DFT results

At the r²SCAN+rVV10 level, K3Y2NpTe6 (C2/m) shows an energy above the convex hull of 0.0 meV/atom, a cohesive energy of 4.20 eV atom⁻¹, a crystallographic density D$_x$ of 5.05 g/cc and an E$_{form}$ (SOC) of -1.547 eV atom⁻¹. At the DFT-r2SCAN level, Cr$_3$MnNi$_{12}$ (P4/mmm, tetragonal) shows a net magnetization of 0.96 T and a spin polarization at the Fermi level of 19 %. According to DFT-r2SCAN, the complex formed by Ga-site Al and Ga-site Mn in hexagonal gallium nitride has a complex binding energy (isolated defects minus complex) for Al$_{Ga}^{×}$ + Mn$_{Ga}^{••}$ → (Al$_{Ga}$-Mn$_{Ga}$)$^{••}$ of -0.05 eV, a complex binding energy (isolated defects minus complex) for Al$_{Ga}^{×}$ + Mn$_{Ga}^{•}$ → (Al$_{Ga}$-Mn$_{Ga}$)$^{•}$ of 0.03 eV, a complex binding energy (isolated defects minus complex) for Al$_{Ga}^{×}$ + Mn$_{Ga}^{×}$ → (Al$_{Ga}$-Mn$_{Ga}$)$^{×}$ of 0.04 eV and a complex binding energy (isolated defects minus complex) for Al$_{Ga}^{×}$ + Mn$_{Ga}$′ → (Al$_{Ga}$-Mn$_{Ga}$)′ of 0.04 eV. At the DFT-r2SCAN level, Ag$_5$SF$_5$ (C2/m, monoclinic) shows a T$_{vis}$ of a 10 nm film of 80 %, a width of the energy range where the principal components of Re ε differ in sign of 0.36 eV and an interband ε$_2$ averaged over 800–2500 nm of 5.6. According to DFT (LDA), MnRh$_2$S$_4$ (Fd-3m, cubic) has a conduction-band effective mass of 0.41 m_e. At the r²SCAN+U level, Mn$_7$FeO$_{10}$Cl$_3$ (Fm-3m, cubic) shows a Cl 3p orbital occupancy per atom of 5.6 and a barycentre of the filled part of the Cl 3p band referenced to the valence band edge E$_v$ of -2.92 eV. According to DFT-r2SCAN, BaMn$_2$PSb (I4mm, tetragonal) (without spin polarization) has a mean density of states in a window of roughly ±0.4 eV centred on E$_F$ of 1.046 states/eV per atom. According to HISS, Al$_2$TaN$_3$O (Immm, orthorhombic) has a V/N of 11.8 Å³ per atom. According to DFT-r2SCAN, melt-quenched amorphous Ta$_{0.32}$Zr$_{0.31}$Hf$_{0.25}$Si$_{0.12}$O$_{2.16}$ (remark: a learned potential made the glass) has a total dielectric constant (electronic + ionic) of 16.169. According to the study of a defect (r²SCAN, against HSE06's band edges), H in an interstitial position in CuTaO$_3$ (R-3c, rhombohedral) has a defect formation energy E$_f$ (E$_F$ at midgap, most favorable chemical potentials) of 0.94 eV. According to DFT-r2SCAN, Na$_3$B$_6$O$_{10}$Br (Pnma, orthorhombic) has a m*$_h$,∥c of 17 m_e. At the DFT-r2SCAN level, MnIrS$_3$ (R-3, rhombohedral) (at a temperature of 600 K) shows a frequency at 50% cumulative lattice thermal conductivity of 47 cm^-1 and a frequency at 90% cumulative lattice thermal conductivity of 123 cm^-1. At the DFT-r2SCAN level, TaP$_2$O$_7$ (P2$_1$, monoclinic) shows a B/G ratio of 1.93, a speed of sound (longitudinal) of 5.14 km s⁻¹, a S-wave velocity V$_S$ of 2.85 km s⁻¹, a Debye sound velocity v$_D$ of 3.17 km s⁻¹, a Θ$_D$ of 392 K and a lower limit of lattice thermal conductivity of 1.0 W/(m·K). According to isotropic Eliashberg theory in r²SCAN, ZrTi3N4 (Cmmm) (spin-orbit: if heavy) has a superconducting transition temperature from isotropic Eliashberg theory of 13.1 K. According to DFT-r2SCAN, a neutral Sc vacancy in Sc2(CN2)3 (R-3c) (Sc-rich) has a defect formation enthalpy ΔH$_f$ of 11.60 eV. According to r²SCAN+rVV10, a (101)-oriented ordered K$_{0.25}$Li$_{0.75}$InTe$_2$ surface (P-4, tetragonal) (different surface termination) has a specific surface energy of 0.36 J/m2. According to DFT-r2SCAN, Zr$_2$Rh$_5$Si$_3$ (Cmc2$_1$, orthorhombic) has a Drude plasma energy ħΩ_p of 1.68 eV, a root mean square (RMS) electron velocity on the Fermi surface of 1.89 ×10⁵ m/s, a ρλ of 35.6 ×10⁻¹⁶ Ω m², a lowest plasma frequency ω$_p$ of 0.99 eV, an ω$_p$,max of 2.03 eV and a ρ$_{0λ}$ along the best axis of 26.8 ×10⁻¹⁶ Ω m². At the r²SCAN+rVV10 level, VSe4 (C2/c) shows an enthalpy of formation of -0.51 eV atom⁻¹. At the r²SCAN shifted to the HSE06 gap level, wakefieldite (yttrium orthovanadate) shows an E$_{onset}$ (direct absorption, α = 1/μm) of 4.85 eV, a calculated optical absorption onset relative to E$_g$ of 0.36 eV, an E$_{onset}$ (direct absorption, α = 10/μm) of 5.24 eV, an α$_{dir}$(589 nm) of 0.00 per μm and an ideal solar cell efficiency for a 0.5 μm thick absorber with direct absorption only of 0.0 %. According to DFT-HSE06, Sr$_3$NiO$_4$ (I4/mmm, tetragonal) has a calculated direct gap E$_g$^dir of 4.38 eV and a calculated band gap with SOC of 4.08 eV. At the DFT-r2SCAN level, Y$_3$RhGa$_5$ (P-62m, hexagonal) shows an yttrium electric field gradient (V$_{zz}$) of -3.95 ×10²¹ V/m², an asymmetry parameter of the electric field gradient at Y of 0.50, a rhodium electric field gradient (V$_{zz}$) of -0.85 ×10²¹ V/m² and an asymmetry parameter of the electric field gradient at Rh of 0.00. According to r²SCAN+rVV10, Sr3SeS2 (P-3m1) (at 600 K) has a κ$_L$ along a of 3.7 W/(m·K), a κ$_L$ along b of 3.7 W/(m·K) and a κ$_{lat}$ (c axis) of 3.6 W/(m·K). According to r²SCAN+rVV10, thorium tritelluride (Cmcm, orthorhombic) has a shortest Te–Te bond length of 2.76 Å and a shortest Th–Te bond length of 3.20 Å. At the r²SCAN+rVV10 level, Ac$_2$NI$_2$Cl (Ibam, orthorhombic) (at a temperature of 600 K) shows a median speed of heat-carrying phonons along the lowest-κ direction of 1.1 km s⁻¹ and a median τ$_{ph}$ (heat carriers, lowest-κ direction) of 5.1 ps.